Compound	Symmetry	System	Method	Remark	Result
SnZnSe$_{2}$	P6$_{3}$mc, no. 186	-	r2SCAN+rVV10	-	lattice constant a 3.966 Å; lattice constant c 16.08 Å; density 5.187 g/cm³; mean distance to the nearest neighbour 2.546 Å
TaVMo$_{14}$	Cmmm, no. 65	-	r²SCAN	-	field gradient Vzz (V) -0.58 ×10²¹ V/m²; field gradient's asymmetry (V) 0.31; quadrupole coupling size (V) 0.734 MHz; highest NQR line (V) 0.156 MHz
Nb$_{12}$VSn$_{3}$	Pmmm, no. 47	-	r²SCAN	-	plasma frequency 2.62 eV; rms Fermi velocity 2.17 ×10⁵ m/s; resistivity times mean free path 17.4 ×10⁻¹⁶ Ω m²; lowest plasma frequency 2.37 eV; highest plasma frequency 2.75 eV; resistivity times mean free path along best axis 16.0 ×10⁻¹⁶ Ω m²
TiSnSe3	P21/m	-	r2SCAN+rVV10	-	plasma frequency 1.16 eV; rms Fermi velocity 2.22 ×10⁵ m/s; resistivity times mean free path 94.7 ×10⁻¹⁶ Ω m²; lowest plasma frequency 0.66 eV; highest plasma frequency 1.39 eV; resistivity times mean free path along best axis 60.0 ×10⁻¹⁶ Ω m²
strontium pyrotantalate (Sr$_{2}$Ta$_{2}$O$_{7}$)	Cmcm, no. 63	vacancy on the O sublattice, site 8f at 0 0.21 0.01	r2SCAN with HSE06 band edges	further charges may be stable; The perfect crystal gains by a distortion that a defect or a carrier set off in another calculation, so it is probably unstable at 0 K, and these numbers are for the undistorted form	emission width at 300 K (hole capture at charge +1) 0.75 eV
AgHg2InS4	Cm	-	r2SCAN + spin-orbit coupling	The undoped crystal's own electrons and holes change the coefficient by 10 μV/K or more up to 10¹⁹ per cm³ at 300 K, up to 10²⁰ at 600 K and up to 10²⁰ at 900 K, and the second set's often at heavier doping and lower temperature too. Those values, of which some even have their sign reversed, hang on the gap, and on giving electrons and holes the same relaxation time. r2SCAN usually makes a gap too narrow. HSE06 gives these bands a gap of 0.68 eV	undoped conductivity over relaxation time (best conducting, 300 K) 0.44 ×10¹⁸ per Ω m s; undoped conductivity over relaxation time (best conducting, 600 K) 1.7 ×10¹⁸ per Ω m s; undoped conductivity over relaxation time (best conducting, 900 K) 3.5 ×10¹⁸ per Ω m s; undoped conductivity over relaxation time (second, 300 K) 0.23 ×10¹⁸ per Ω m s; undoped conductivity over relaxation time (second, 600 K) 1.1 ×10¹⁸ per Ω m s; undoped conductivity over relaxation time (second, 900 K) 2.4 ×10¹⁸ per Ω m s
HfCuGe	I4/mmm, no. 139	holes	r2SCAN + spin-orbit coupling	The undoped crystal's own electrons and holes change the coefficient by 10 μV/K or more up to 10²¹ per cm³ at 300 K, up to 10²¹ at 600 K and up to 10²¹ at 900 K, and the second set's often at heavier doping and lower temperature too. Those values hang on the overlap, and on giving electrons and holes the same relaxation time. HSE06 gives these bands no gap	highest power factor over relaxation time (600 K) 0.00022 ×10¹⁰ W/(m K² s); highest power factor over relaxation time (900 K) 0.095 ×10¹⁰ W/(m K² s)
CdAl4Sb4Se	R3m	-2.4% uniaxial strain along [11-20]	GGA-PBEsol	-	electron effective mass 0.10 m_e
Ga$_{3}$S$_{7}$	R-3m, no. 166	-	r2SCAN+rVV10	-	magnetic moment 0.00 μB/atom
Ti$_{2}$MoB$_{2}$	P4/mbm, no. 127	-	r²SCAN	-	states at the Fermi level 0.47 per eV per atom
P4/nmm LaOF(100) on I-42d CuGaS2(101)	-	-	r2SCAN+rVV10	-	work of separation 1.02 J/m²; shortest distance across 1.85 Å; interface dipole -2.66 eV
Ag6Mo2O7ClF3	P3m1	electrons	HSE06 + spin-orbit coupling	-	Seebeck coefficient at 600 K (doping 1e+18 per cm³) -578 μV/K; Seebeck coefficient at 600 K (doping 1e+19 per cm³) -381 μV/K; Seebeck coefficient at 600 K (doping 1e+20 per cm³) -193 μV/K; Seebeck coefficient at 600 K (doping 1e+21 per cm³) -52 μV/K